DFT results

Zn2Cu4Ca, (101) thin film, thickness ≈ 8 Å, indices referred to the ordered cell, Au substituted for the outermost Cu
functional: HSE06
remark: doubtful
density of electronic states g(E) within roughly 0.2 eV on either side of the Fermi level: 0.294 states/eV per atom